Calculated properties

Formula & Symmetry & Case & Method & Result \\
\hline
BeTe & F-43m & - & r2SCAN & CBM effective mass 0.38 m0 \\
Sc-Zn-In compound ScZnIn & P-62m & (10-10) surface plane, 13.1 Å film & SevenNet-l3i5 (machine-learned potential) & specific surface energy 0.87 J m⁻² \\
Ga1 S3 Sb1 & Pnma & - & r2SCAN+SOC & intrinsic Seebeck coefficient at 900 K -395 μV K⁻¹ \\
As1 S3 Ta3 & P6$_3$/m & - & r2SCAN & Drude plasma energy ħΩ_p 2.23 eV; r.m.s. Fermi speed 3.27 ×10⁵ m/s; ρ$_{0λ}$ product 35.9 ×10⁻¹⁶ Ω m²; minimum unscreened plasma frequency 1.33 eV; maximum plasma energy ħω_p 3.37 eV; ρλ along the most favorable axis 15.9 ×10⁻¹⁶ Ω m² \\
L12 FeNi$_3$ & Pm-3m & - & r2SCAN & shear modulus of elasticity 106 GPa; Young's modulus of elasticity 272 GPa \\
Ga1 In1 O6 Te1 & P-31c & conduction-band electrons & r2SCAN+SOC & S at carrier concentration 1e+18 cm⁻³ and T = 900 K -461 μV K⁻¹; S at carrier concentration 1e+19 cm⁻³ and T = 900 K -267 μV K⁻¹; S at carrier concentration 1e+20 cm⁻³ and T = 900 K -104 μV K⁻¹ \\
defect chalcopyrite ZnGa$_2$Te$_4$ & I-4 & - & r2SCAN+rVV10 & average Bader volume per Zn atom 17.1 Å³; average Bader volume per Ga atom 18.0 Å³; average Bader volume per Te atom 39.3 Å³ \\
hafnium zirconium indium carbide Hf$_2$ZrInC & P4/mmm & - & r2SCAN & R(450 nm) 58 %; R(550 nm) 47 %; R(633 nm) 42 %; R(650 nm) 42 % \\